DFT results

compound	space group	case	functional	remark	result
tetragonal Al2CTe	I-42d, No. 122	-	r2SCAN+SOC	The undoped crystal's own electrons and holes change the coefficient by 10 μV/K or more up to 10¹⁸ per cm³ at 900 K, and the second set's often at heavier doping and lower temperature too. Those values hang on the gap, and on giving electrons and holes the same relaxation time. r2SCAN usually makes a gap too narrow. HSE06 gives these bands a gap of 1.26 eV	intrinsic S at T = 600 K (DOS scattering model) -821 μV K⁻¹; intrinsic S at T = 900 K (DOS scattering model) -558 μV K⁻¹
LaCoSb3	Pbcm	-	r²SCAN	-	minimum cobalt–antimony bond distance d_min 2.57 Å; shortest Sb–Sb bond length 3.02 Å; minimum lanthanum–antimony bond distance d_min 3.28 Å
monoclinic strontium nickel tin nitride Sr2Ni2Sn2N	C2/m, No. 12	-	GGA-PBEsol	-	frequency of the lowest Γ-point optical mode (negative values denote imaginary frequencies) 92.33 1/cm
orthorhombic strontium zinc oxide Sr2ZnO3	Pnma, No. 62	Cl-for-O substitution (Cl_O), site 4c at 0.02 0.25 0.4, in the growth that favours it most	r2SCAN with HSE06 band edges	-	formation energy in the +1 charge state with the Fermi level at the valence band maximum -1.12 eV; formation energy in the 0 charge state with the Fermi level at the valence band maximum 3.15 eV; formation energy in the -1 charge state with the Fermi level at the valence band maximum 7.93 eV